Calculations on the tetragonal Ba2HfS4(001)/cubic PbS(100) interface with r2SCAN+rVV10 yield a work of interfacial separation of 0.49 J/m², a minimum interfacial distance of 2.79 Å and a potential step due to the interface dipole of -0.78 eV.
Calculations on TlSnS3 (P-1, triclinic) with r2SCAN+rVV10 yield a Tl 6s electron count per atom (filled states) of 1.9, a mean energy of the filled thallium 6s states measured from the valence band edge of -4.06 eV, a Tl 6p electron count per atom (filled states) of 0.9, a Sn 5s electron count per atom (filled states) of 1.2, a mean energy of the filled tin 5s states measured from the valence band edge of -8.16 eV and a Sn 5p electron count per atom (filled states) of 2.0.